* rhombohedral ZnAlSbTe in No. 160: Boltzmann equation in r²SCAN+rVV10 share of the lattice thermal conductivity that is tunnelling between modes in r2SCAN with dispersion forces at 300 K 0.32 %, ratio of the best direction's lattice thermal conductivity to the worst's at 300 K by the Boltzmann equation in r2SCAN 1.11, lattice thermal conductivity in its worst direction at 300 K by the Boltzmann equation in r2SCAN 15.23 W/(m K), mean width of the phonons, as a share of their frequency, in r2SCAN with dispersion forces at 300 K 0.7 %, mean lattice thermal conductivity at 300 K by the Boltzmann equation in r2SCAN 16.34 W/(m K)